Simulation summary

Within hybrid DFT (HSE06), Ga2SnTi5O2 (Amm2) is found to have a volume of the conventional unit cell of 293.8 Å³ and a number of atoms in the cell of 20. Within DFT (r2SCAN), In6AsSb5 (Cm) is found to have a unit-cell volume of 818.1 Å³ and a number of formula units Z of 2. Zr3NbPd2 (P4/mmm) was studied in PET-OMat-S (machine-learned potential), where its conventional cell volume equals 115.9 Å³ and its number of atoms in the cell equals 6. Within DFT (r2SCAN), TaGaPb2O6 (R3) is found to have a unit-cell volume (hexagonal axes) of 378.9 Å³ and a number of formula units Z of 3. VMn2Si (Fm-3m) was studied in PET-OMat-S (machine-learned potential), where its cell volume equals 182.9 Å³ and its number of formula units Z equals 4. Within DFT (r2SCAN), CaGa2Ge2 (P-3m1) is found to have a conventional cell volume (5 atoms) of 108.1 Å³ and a volume per atom of 21.63 Å³. Within SevenNet-0 (machine-learned potential), Ge2CSi5 (I-4) is found to have a volume of the unit cell of 288.9 Å³, a number of formula units Z of 2 and a volume per atom of 18.06 Å³. Ga2NiSe4 (P-42m) was studied in SCAN+rVV10, where its volume of the unit cell (Z = 1) equals 162.2 Å³.